[r2SCAN+rVV10 with HSE06 band edges] PrOBr [P4/nmm, tetragonal], Pr monovacancy, growth conditions most conducive to defect formation: formation energy with Fermi level at valence band top (charge +3) = 2.13 eV, formation energy with Fermi level at valence band top (charge +2) = 2.70 eV, formation energy with Fermi level at valence band top (charge +1) = 3.87 eV, formation energy with Fermi level at valence band top (charge 0) = 5.45 eV, formation energy with Fermi level at valence band top (charge -1) = 6.94 eV, formation energy with Fermi level at valence band top (charge -2) = 8.30 eV
[r2SCAN with HSE06 band edges] Pb3ZrTi2O9 [Cm, monoclinic], antisite Pb on the Zr sublattice, growth conditions most conducive to defect formation: formation energy with Fermi level at valence band top (charge -1) = 3.01 eV, formation energy with Fermi level at valence band top (charge -2) = 4.54 eV
[r2SCAN with HSE06 band edges] BaNb2O4 [Pbcm, orthorhombic], Cl-on-O substitution, Wyckoff position 4d (0.48, 0.65, 0.25), growth conditions most favorable for the defect: formation energy with Fermi level at valence band top (charge 0) = 2.97 eV, formation energy with Fermi level at valence band top (charge -1) = 3.56 eV
[r2SCAN with HSE06 band edges] Na2PdO2 [Immm, orthorhombic], antisite Pd on the Na sublattice, growth conditions most conducive to defect formation: formation energy with Fermi level at valence band top (charge 0) = 1.10 eV, formation energy with Fermi level at valence band top (charge -1) = 2.87 eV
[r2SCAN with HSE06 band edges] Mg6GeO8 [Fm-3m], interstitial Mg, in the growth that favours it most (remark: further charges may be stable): formation energy with Fermi level at valence band top (charge +2) = -6.16 eV
[r2SCAN with HSE06 band edges] CaCuP [P63/mmc, hexagonal], antisite Ca on the Cu sublattice, growth conditions most conducive to defect formation: formation energy with Fermi level at valence band top (charge +1) = 2.35 eV, formation energy with Fermi level at valence band top (charge 0) = 2.73 eV
[r2SCAN with HSE06 band edges] Ir2S3 [Pbcn], P on S's site, site 4c at 0 0.55 0.25, in the growth that favours it most: formation energy with Fermi level at valence band top (charge 0) = 1.84 eV, formation energy with Fermi level at valence band top (charge -1) = 1.87 eV
[r2SCAN with HSE06 band edges] Y3CuO6 [P-1, triclinic], Cu interstitial, in equilibrium with the competing phases the host would decompose into (remark: further charges may be stable): formation energy with Fermi level at valence band top (charge +2) = -0.10 eV, formation energy with Fermi level at valence band top (charge +1) = 1.38 eV
[r2SCAN with HSE06 band edges] pyrite-type MgO2, F-on-O substitution, in equilibrium with the competing phases the host would decompose into (remark: further charges may be stable): formation energy with Fermi level at valence band top (charge -1) = 3.69 eV
[r2SCAN with HSE06 band edges] AgNb3O8 [Ibam, orthorhombic], Ag interstitial, in equilibrium with the competing phases the host would decompose into (remark: further charges may be stable): formation energy with Fermi level at valence band top (charge +3) = -0.21 eV, formation energy with Fermi level at valence band top (charge +2) = 0.58 eV, formation energy with Fermi level at valence band top (charge +1) = 0.26 eV
[r2SCAN+rVV10 with HSE06 band edges] Ba3In2P4 [C2/c, monoclinic], antisite In on the Ba sublattice, site 4e, (x, y, z) = (0, 0.1, 0.25), μ limit with the lowest defect E_form (remark: further charges may be stable): formation energy with Fermi level at valence band top (charge +1) = 0.51 eV, formation energy with Fermi level at valence band top (charge 0) = 1.23 eV, formation energy with Fermi level at valence band top (charge -1) = 2.04 eV
[r2SCAN with HSE06 band edges] clinoenstatite (MgSiO3) [P21/c, monoclinic], F-on-O substitution, site 4e, (x, y, z) = (0.39, 0.22, 0.51), μ limit with the lowest defect E_form: formation energy with Fermi level at valence band top (charge +1) = -1.83 eV, formation energy with Fermi level at valence band top (charge 0) = 3.49 eV, formation energy with Fermi level at valence band top (charge -1) = 7.56 eV
[r2SCAN with HSE06 band edges] MgB12C2 [Imma], interstitial H, in the growth that favours it most (remark: further charges may be stable): formation energy with Fermi level at valence band top (charge -1) = 6.60 eV
[r2SCAN with HSE06 band edges] CaTiTeO6 [P312, trigonal], La-on-Ca substitution, growth conditions most conducive to defect formation: formation energy with Fermi level at valence band top (charge +1) = -2.97 eV
[r2SCAN+rVV10 with HSE06 band edges] KDyS2 [R-3m, rhombohedral], N-on-S substitution, growth conditions most conducive to defect formation: formation energy with Fermi level at valence band top (charge +3) = 1.53 eV, formation energy with Fermi level at valence band top (charge +2) = 0.93 eV, formation energy with Fermi level at valence band top (charge 0) = 2.33 eV, formation energy with Fermi level at valence band top (charge -1) = 3.13 eV
[r2SCAN+rVV10 with HSE06 band edges] BaTe [P63/mmc, hexagonal], Ba monovacancy, growth conditions most conducive to defect formation: formation energy with Fermi level at valence band top (charge +2) = 2.40 eV, formation energy with Fermi level at valence band top (charge +1) = 2.30 eV, formation energy with Fermi level at valence band top (charge 0) = 2.42 eV, formation energy with Fermi level at valence band top (charge -1) = 2.71 eV, formation energy with Fermi level at valence band top (charge -2) = 3.29 eV
[r2SCAN with HSE06 band edges] AgCd2GaS4 [Pmn21], S vacancy, site 4b at 0.23 0.67 0.61, in the growth that favours it most (remark: further charges may be stable): formation energy with Fermi level at valence band top (charge +2) = -0.05 eV, formation energy with Fermi level at valence band top (charge +1) = 1.37 eV, formation energy with Fermi level at valence band top (charge 0) = 2.03 eV, formation energy with Fermi level at valence band top (charge -1) = 4.44 eV, formation energy with Fermi level at valence band top (charge -2) = 6.84 eV
[r2SCAN+rVV10 with HSE06 band edges] As2Se3 [Pnma, orthorhombic], H interstitial defect, growth conditions most conducive to defect formation (remark: The perfect crystal gains by a distortion that a defect or a carrier set off in another calculation, so it is probably unstable at 0 K, and these numbers are for the undistorted form): formation energy with Fermi level at valence band top (charge +1) = 0.38 eV, formation energy with Fermi level at valence band top (charge -1) = 2.13 eV
[r2SCAN with HSE06 band edges] Li6NBr3 [Ibca, orthorhombic], Li monovacancy, 16f position, fractional coordinates 0.11, 0.11, 0.46, synthesis conditions most favouring the defect: formation energy with Fermi level at valence band top (charge 0) = 1.78 eV, formation energy with Fermi level at valence band top (charge -1) = 3.49 eV
[r2SCAN+rVV10 with HSE06 band edges] Be2Te7Cl6 [Pnnm, orthorhombic], O-on-Cl substitution, Wyckoff position 8h (0.14, 0.15, 0.15), chemical potentials set by the host's decomposition phases: formation energy with Fermi level at valence band top (charge +1) = 1.89 eV, formation energy with Fermi level at valence band top (charge 0) = 2.08 eV, formation energy with Fermi level at valence band top (charge -1) = 2.77 eV
[r2SCAN with HSE06 band edges] orthorhombic FeSi2, B-on-Si substitution, Wyckoff position 16g (0.13, 0.04, 0.73), chemical potential limit giving the lowest defect formation energy (remark: further charges may be stable): formation energy with Fermi level at valence band top (charge 0) = 1.52 eV, formation energy with Fermi level at valence band top (charge -1) = 1.81 eV
[r2SCAN+rVV10 with HSE06 band edges] 3R-MoSeS [R3m], interstitial S, in the growth that favours it most: formation energy with Fermi level at valence band top (charge +2) = 4.16 eV, formation energy with Fermi level at valence band top (charge +1) = 3.93 eV, formation energy with Fermi level at valence band top (charge 0) = 3.53 eV, formation energy with Fermi level at valence band top (charge -1) = 4.99 eV, formation energy with Fermi level at valence band top (charge -2) = 6.63 eV
[r2SCAN+rVV10 with HSE06 band edges] orthorhombic Bi2Se3 [Pnma, orthorhombic], Bi monovacancy, growth environment most conducive to this defect, lattice site 4c (0.01, 0.25, 0.17): formation energy with Fermi level at valence band top (charge -3) = 3.33 eV
[r2SCAN+rVV10 with HSE06 band edges] AgBi2Se3Cl [P21/m, monoclinic], vanadium-on-Bi substitution, site 2e, (x, y, z) = (0.53, 0.25, 0.34), μ limit with the lowest defect E_form: formation energy with Fermi level at valence band top (charge +2) = 0.63 eV, formation energy with Fermi level at valence band top (charge +1) = 0.81 eV, formation energy with Fermi level at valence band top (charge 0) = 1.29 eV, formation energy with Fermi level at valence band top (charge -1) = 2.00 eV
[r2SCAN with HSE06 band edges] Li2HfO3 [C2/c, monoclinic], C-on-O substitution, 8f position, fractional coordinates 0.23, 0.42, 0.51, synthesis conditions most favouring the defect (remark: further charges may be stable): formation energy with Fermi level at valence band top (charge +4) = -6.60 eV, formation energy with Fermi level at valence band top (charge +3) = -3.77 eV, formation energy with Fermi level at valence band top (charge +2) = -1.14 eV, formation energy with Fermi level at valence band top (charge +1) = 2.28 eV, formation energy with Fermi level at valence band top (charge 0) = 4.38 eV, formation energy with Fermi level at valence band top (charge -1) = 7.73 eV
[r2SCAN with HSE06 band edges] AgMgAsO4 [I-4, tetragonal], Er-on-Ag substitution, in equilibrium with the competing phases the host would decompose into: formation energy with Fermi level at valence band top (charge +2) = -0.20 eV, formation energy with Fermi level at valence band top (charge 0) = 4.52 eV
[r2SCAN+rVV10 with HSE06 band edges] La3Cu3Bi4 [I-43d, cubic], C-on-Bi substitution, growth conditions most conducive to defect formation: formation energy with Fermi level at valence band top (charge 0) = 4.34 eV, formation energy with Fermi level at valence band top (charge -1) = 4.36 eV
[r2SCAN with HSE06 band edges] MgSn2O3 [Pnma], Al on Mg's site, in the growth that favours it most (remark: further charges may be stable): formation energy with Fermi level at valence band top (charge +1) = 0.06 eV
[r2SCAN with HSE06 band edges] Sm2O2(CN2) [P-3m1], interstitial Sm, in the growth that favours it most (remark: further charges may be stable): formation energy with Fermi level at valence band top (charge +3) = -3.52 eV, formation energy with Fermi level at valence band top (charge +2) = -0.80 eV, formation energy with Fermi level at valence band top (charge +1) = 1.93 eV, formation energy with Fermi level at valence band top (charge 0) = 5.60 eV, formation energy with Fermi level at valence band top (charge -1) = 9.80 eV, formation energy with Fermi level at valence band top (charge -2) = 14.25 eV
[r2SCAN with HSE06 band edges] LaSeF [P63/mmc], N on Se's site, in the growth that favours it most: formation energy with Fermi level at valence band top (charge +2) = 1.40 eV, formation energy with Fermi level at valence band top (charge +1) = 1.68 eV, formation energy with Fermi level at valence band top (charge -1) = 4.11 eV
[r2SCAN with HSE06 band edges] hexagonal InGaO3 [P63/mmc, hexagonal], Ga monovacancy, growth conditions most conducive to defect formation: formation energy with Fermi level at valence band top (charge +3) = 3.28 eV, formation energy with Fermi level at valence band top (charge +2) = 4.04 eV, formation energy with Fermi level at valence band top (charge +1) = 4.82 eV, formation energy with Fermi level at valence band top (charge 0) = 6.41 eV, formation energy with Fermi level at valence band top (charge -1) = 8.05 eV, formation energy with Fermi level at valence band top (charge -2) = 9.92 eV
[r2SCAN+rVV10 with HSE06 band edges] Mg2CdZn2Te5 [I-4m2], Li on Mg's site, in the growth that favours it most (remark: further charges may be stable): formation energy with Fermi level at valence band top (charge 0) = 0.99 eV, formation energy with Fermi level at valence band top (charge -1) = 1.19 eV